Calculated properties

SnGeSi6 (C2), C2 order | GFN1-xTB (tight binding) | cell volume per atom: 23.3 Å^3/atom
Sc₈AsPS₄ (#38) | GGA-PBEsol | cell volume per atom: 18.4 Å^3/atom
SiZr₃SnO₁₀ (#160) | MACE-MPA-0 (machine-learned potential) | cell volume per atom: 10.7 Å^3/atom
HfZrTiSe₆ (#149) | r²SCAN+rVV10 | cell volume per atom: 24.4 Å^3/atom
Cd4PbS5 (R3m) | GGA-PBEsol | cell volume per atom: 26.4 Å^3/atom
TaPt (#63), -3% biaxial strain in the (010) plane | r2SCAN meta-GGA | cell volume per atom: 16.1 Å^3/atom
B₅N₃PAs (#44), +3% biaxial strain in the (100) plane | PET-OMAD-S (machine-learned potential) | cell volume per atom: 8.6 Å^3/atom
SrRh₆Sn₃Si (#187) | r2SCAN meta-GGA | cell volume per atom: 17.4 Å^3/atom
Cu₂ZnGeTe₄ (#82) | SevenNet-l3i5 (machine-learned potential) | cell volume per atom: 28.0 Å^3/atom
SnClI (Pnma) | rVV10 | cell volume per atom: 31.9 Å^3/atom
CaNiCuGa₂ (#119) | r2SCAN meta-GGA | cell volume per atom: 17.2 Å^3/atom
Mo₂WIr₃AlGe₂ (#6) | r2SCAN meta-GGA | cell volume per atom: 14.9 Å^3/atom